Simulation summary

hexagonal ZrMn6Sn6 (#191), (0001) face, terminated by half a plane of Sn, with Sn beneath; r²SCAN; surface energy 0.89 J/m2
orthorhombic NbRuAu (#63), (100) face, 7.6 Å film; MACE-MPA-0 (machine-learned potential); surface energy 1.74 J/m2
rhombohedral Bi2TeSe2 (#166), (01-18) face; r2SCAN+rVV10 (remark: perhaps lowered by a distortion); surface energy 0.44 J/m2
rock-salt lead monoselenide (#225), (210) face; r²SCAN; surface energy 0.30 J/m2
trigonal MgAs2O6 (#162), (0001) face; r²SCAN; surface energy 1.07 J/m2
tetragonal CdAu2SiO4 (#82), (130) face; r²SCAN (remark: perhaps lowered by a distortion); surface energy 0.23 J/m2
tetragonal YCu4Zn8 (#139), (310) face; r²SCAN; surface energy 1.41 J/m2
LiAuGa2 (Fm-3m), (210) surface; r²SCAN (remark: perhaps lowered by a distortion); surface energy 0.46 J/m2